Calculated properties

1. Ba6SeS5 [#12]: r2SCAN+rVV10 unit-cell volume 796.8 Å³, number of formula units Z 2
2. Cd4SeS3 [#38]: DFT-r2SCAN unit-cell volume 441.7 Å³, number of formula units Z 2
3. BeP2O6 [#96]: DFT-r2SCAN unit-cell volume (Z = 4) 422.3 Å³, volume per atom 11.73 Å³
4. Cu2Ti3Hf [#99]: PET-OMat-S (machine-learned potential) unit-cell volume 97.39 Å³, number of formula units Z 1
5. Y2NaS3 [#194]: DFT-r2SCAN unit-cell volume (12 atoms) 268.3 Å³
6. GaZn2Ti [#123]: DFT-r2SCAN unit-cell volume 58.60 Å³, number of atoms in the cell 4
7. ZrTiCo2As2 [P-4m2]: PET-OMat-S+D3(BJ) (machine-learned potential) unit-cell volume 90.66 Å³, number of formula units Z 1
8. WCoYNaO6 [#4]: r2SCAN+U unit-cell volume (20 atoms) 230.2 Å³, volume per atom 11.51 Å³
9. Ba3Ir2O9 [R3m]: DFT-r2SCAN unit-cell volume (hexagonal axes, Z = 3) 628.7 Å³
10. Cu3Ni [#221]: SCAN+rVV10 unit-cell volume (4 atoms) 43.72 Å³
11. Ag3Au2 [#139]: SevenNet-l3i5 (machine-learned potential) unit-cell volume 180.8 Å³, number of atoms in the cell 10
12. Sc2TiSiO7 [Cm]: SevenNet-0+D3(BJ) (machine-learned potential) unit-cell volume 271.6 Å³, number of atoms in the cell 22
13. Fe6SiGe [#123]: DFT-PBEsol unit-cell volume 87.02 Å³, number of formula units Z 1
14. ordered Na0.5Li0.5Cl [#166]: r2SCAN+rVV10 unit-cell volume (hexagonal axes, 12 atoms) 227.4 Å³
15. ZnPt12Ni3 [#123]: DFT-r2SCAN unit-cell volume (Z = 1) 230.4 Å³, volume per atom 14.40 Å³
16. half-Heusler ZnLiP: PET-OMat-S (machine-learned potential) unit-cell volume (12 atoms) 190.1 Å³
17. YCu2Sn2 [P4/nmm]: HSEsol unit-cell volume (Z = 2) 197.7 Å³, volume per atom 19.77 Å³
18. Cd2P3I [#15]: DFT-r2SCAN unit-cell volume (24 atoms) 581.8 Å³
19. Au2Ti [#129]: r2SCAN+rVV10 unit-cell volume 101.9 Å³, number of atoms in the cell 6
20. TaBi2SbO8 [#65]: MACE-MPA-0 (machine-learned potential) unit-cell volume (24 atoms) 351.8 Å³
21. UCs2Br6 [#225]: PET-OMat-S (machine-learned potential) unit-cell volume 1503 Å³, number of atoms in the cell 36
22. stishovite (SiO2) [P42/mnm]: DFT-PBEsol unit-cell volume (Z = 2) 47.20 Å³, volume per atom 7.867 Å³
23. Bi3AlO [Pm-3m]: MACE-MPA-0 (machine-learned potential) unit-cell volume (5 atoms) 130.1 Å³
24. InBSF4 [F-43m]: DFT-PBE unit-cell volume (28 atoms) 375.8 Å³, volume per atom 13.42 Å³